First-principles data

Formula & Space group & Functional & Remark & Result \\
\hline
alpha-Cu3V2O8 & P-1 & Boltzmann equation in r2SCAN+U & without scattering by spins & ratio of maximum to minimum directional lattice thermal conductivity at 300 K from the Boltzmann transport equation with r2SCAN+U 2.84; minimum over directions of the lattice thermal conductivity κ_l at 300 K from Boltzmann transport using r2SCAN with a Hubbard U correction 1.45 W/(m·K); κ_l,avg at T = 300 K from r²SCAN+U 2.82 W/(m·K) \\
Mn2VO5 & C2/c & Boltzmann equation in r2SCAN+U & without scattering by spins & ratio of maximum to minimum directional lattice thermal conductivity at 300 K from the Boltzmann transport equation with r2SCAN+U 1.84; minimum over directions of the lattice thermal conductivity κ_l at 300 K from Boltzmann transport using r2SCAN with a Hubbard U correction 2.60 W/(m·K); κ_l,avg at T = 300 K from r²SCAN+U 3.57 W/(m·K) \\
BaCoO2 & P3121 & Boltzmann equation in r2SCAN+U & without scattering by spins & ratio of maximum to minimum directional lattice thermal conductivity at 300 K from the Boltzmann transport equation with r2SCAN+U 1.15; minimum over directions of the lattice thermal conductivity κ_l at 300 K from Boltzmann transport using r2SCAN with a Hubbard U correction 2.49 W/(m·K); κ_l,avg at T = 300 K from r²SCAN+U 2.61 W/(m·K) \\
Tl2Cu3(SeO3)6 & P-1 & Boltzmann equation in r2SCAN+U & without scattering by spins & ratio of maximum to minimum directional lattice thermal conductivity at 300 K from the Boltzmann transport equation with r2SCAN+U 2.46; smallest principal value of the r2SCAN+U lattice thermal conductivity tensor at 300 K 0.85 W/(m·K); r2SCAN+U BTE lattice thermal conductivity κ_lat at 300 K, averaged over x, y and z 1.34 W/(m·K) \\
MnAl2O4 & Pnma & Boltzmann equation in r2SCAN+U & without scattering by spins & ratio of maximum to minimum directional lattice thermal conductivity at 300 K from the Boltzmann transport equation with r2SCAN+U 2.10; smallest principal value of the r2SCAN+U lattice thermal conductivity tensor at 300 K 4.60 W/(m·K); r2SCAN+U BTE lattice thermal conductivity κ_lat at 300 K, averaged over x, y and z 7.91 W/(m·K) \\
ScWO4 & Cmmm & Boltzmann equation in r2SCAN+U & without scattering by spins & ratio of maximum to minimum directional lattice thermal conductivity at 300 K from the Boltzmann transport equation with r2SCAN+U 2.26; minimum over directions of the lattice thermal conductivity κ_l at 300 K from Boltzmann transport using r2SCAN with a Hubbard U correction 14.08 W/(m·K); κ_l,avg at T = 300 K from r²SCAN+U 20.7 W/(m·K) \\